Compound; Space group; Case; Method; Remark; Result
LaYAg₂; P4/mmm, tetragonal; -; PET-OMat-S (machine-learned potential); -; bulk modulus 56 GPa
Cs₃Bi₂; C2/c, monoclinic; -; r²SCAN+rVV10; -; "vibrational Helmholtz free energy at 50 K 5 meV per atom; vibrational Helmholtz free energy at 100 K -10 meV per atom; vibrational Helmholtz free energy at 200 K -57 meV per atom; vibrational Helmholtz free energy at 298 K -117 meV per atom; vibrational Helmholtz free energy at 600 K -343 meV per atom; vibrational Helmholtz free energy at 1000 K -705 meV per atom"
Ba₆SrCa₂Zn₃; Cmm2, orthorhombic; -; HISS+SOC; -; calculated band gap 0.00 eV
P2/c InTaO4(11-1) on P21/c SrNb2O6(011); -; -; r²SCAN+rVV10 with HSE06 band edges; -; "VBM of InTaO₄ relative to SrNb₂O₆ -0.79 eV; CBM of InTaO₄ relative to SrNb₂O₆ 0.05 eV"
GaAlP2; R3m; -; DFT (r2SCAN); -; "stiffness coefficient c11 172 GPa; stiffness coefficient c12 53.3 GPa; stiffness coefficient c13 42.7 GPa; stiffness coefficient c33 182 GPa; stiffness coefficient c44 47.9 GPa; stiffness coefficient c14 -14.8 GPa"
FeGa₂VO₆; C2/c, monoclinic; -; r²SCAN+U shifted to the HSE06 gap; -; "n(589 nm) at 3° from the a axis 2.06; nb(589 nm) 2.30; n(589 nm) nearly ⊥ ab 2.57"
La₂Pt₃SnSi₄; P4̄m2, tetragonal; -; DFT (r2SCAN); -; "unscreened Drude plasma energy 4.05 eV; lowest unscreened intraband plasma energy over electric-field directions 2.52 eV; ħω of the lowest plasmon 15.88 eV; αs (opaque sample) 45 %; light transmittance τv of a 10 nm layer 25 %; spectral extent of optical hyperbolicity 0.00 eV"
Ti₂CrSi₂; P4/mbm, tetragonal; -; DFT (r2SCAN); -; "saturation magnetization 0.086 T; spin polarisation P(EF) 14 %"
Ag₈Cd₃Zn₁₂Ga₈SnS₃₂; P1, triclinic; -; HSEsol; -; volume 20.9 Å^3/atom
BaAg; Pnma, orthorhombic; -; DFT (r2SCAN); -; formation enthalpy -0.27 eV atom⁻¹
Cs₃CaPb₂Cl₉; P3̄m1, trigonal; -; r²SCAN+rVV10; -; volume 34.1 Å^3/atom
MnFe₆Ga₆; Immm, orthorhombic; dilute Mg impurity; DFT (r2SCAN); it replaces Mn; "solution energy referenced to the solute chemical potential at saturation 0.12 eV; volume change 2.5 Å³ per solute atom"
Ni₂Si (101) (Pnma) on Bi₂Se₃ (0001) (R3̄m); -; -; r²SCAN+rVV10; -; "shortest interfacial contact distance 2.29 Å; interface dipole barrier 0.06 eV"
BaPd₂Sn; R3̄m, rhombohedral; lattice fixed to that of BaRh₂Sn; DFT-PBEsol; -; lowest zone-centre optic mode frequency (negative when imaginary) 57.73 1/cm
lanthanum oxyselenide; P3̄m1, trigonal; conduction-band electrons; r²SCAN + spin-orbit coupling; -; "thermopower at 900 K for a doping level of 1e+18 cm⁻³ -747 μV/K; thermopower at 900 K for a doping level of 1e+19 cm⁻³ -549 μV/K; thermopower at 900 K for a doping level of 1e+20 cm⁻³ -353 μV/K; thermopower at 900 K for a doping level of 1e+21 cm⁻³ -174 μV/K"
Sc₂Ge; P4/nmm, tetragonal; -; DFT (r2SCAN); -; "stiffness coefficient c11 136 GPa; stiffness coefficient c12 52.6 GPa; stiffness coefficient c13 42.7 GPa; stiffness coefficient c33 211 GPa; stiffness coefficient c44 60.2 GPa; stiffness coefficient c66 71.3 GPa"